Calculated properties

Task: estimate the DFT-PBEsol result for RbKZnO2 [I4mm].
Answer: lowest optical phonon at the zone centre (negative if imaginary) 68.48 cm⁻¹, mean electronic relative permittivity 2.957, mean lattice thermal conductivity at 300 K 1.605 W/(m K), lattice thermal conductivity across the c axis at 300 K 1.508 W/(m K), lattice thermal conductivity along the c axis at 300 K 1.799 W/(m K) and mean lattice thermal conductivity at 300 K with a single isotope of each element 1.610 W/(m K)

Task: estimate the DFT (r2SCAN) result for CrB-type VB (ε_biax = +2.4% in the (100) plane, all other strains zero).
Answer: lowest optical phonon at the zone centre (negative if imaginary) 266.1 cm⁻¹

Task: estimate the DFT-PBEsol result for InP [P63/mmc] (at 2 GPa).
Answer: lowest optical phonon at the zone centre (negative if imaginary) 77.70 cm⁻¹

Q: What does r²SCAN+D3(BJ)-ATM give for Rb2TlTaSe4 [I-42m]?
A: The lowest optical phonon at the zone centre (negative if imaginary) is 37.04 cm⁻¹, the mean electronic relative permittivity is 4.743, the long-wavelength refractive index (mean over directions) is 2.178 and the birefringence (extraordinary less ordinary index) is 0.376.

Q: What does DFT-PBEsol give for ordered VW0.5Mo0.5 [Fm-3m] (constrained to the Ta2WMo lattice)?
A: The lowest optical phonon at the zone centre (negative if imaginary) is 138.2 cm⁻¹.

Task: estimate the SevenNet-0 (machine-learned potential) result for MgCd4O5 [I4/m] (-2% biaxial strain in the (100) plane).
Answer: lowest optical phonon at the zone centre (negative if imaginary) 81.62 cm⁻¹

Task: estimate the DFT (r2SCAN) result for GaAlPSb [Pmm2] (+3% (010) biaxial strain).
Answer: lowest optical phonon at the zone centre (negative if imaginary) 90.47 cm⁻¹, mean lattice thermal conductivity at 300 K 24.01 W/(m K) and mean lattice thermal conductivity at 300 K with a single isotope of each element 24.68 W/(m K)

Q: What does MACE-MPA-0 (machine-learned potential) give for LaAuAg [I4mm]?
A: The lowest optical phonon at the zone centre (negative if imaginary) is 56.74 cm⁻¹.

Q: What does PET-OMat-S (machine-learned potential) give for PdAuIn2 [P4/mmm]?
A: The lowest optical phonon at the zone centre (negative if imaginary) is 46.01 cm⁻¹.

Q: What does PET-MAD-S 1.6 (machine-learned potential) give for WAlSe4 [C2/m]?
A: The lowest optical phonon at the zone centre (negative if imaginary) is 54.23 cm⁻¹.

Task: estimate the DFT-PBEsol result for InGa3AsBi3 [Amm2] (ε_biax = +1% in the (001) plane, all other strains zero).
Answer: lowest optical phonon at the zone centre (negative if imaginary) 27.87 cm⁻¹

Q: What does hybrid DFT (HSE06) give for Nb3Au [Pm-3n] (ε_biax = +3% in the (111) plane, all other strains zero)?
A: The lowest optical phonon at the zone centre (negative if imaginary) is 65.03 cm⁻¹.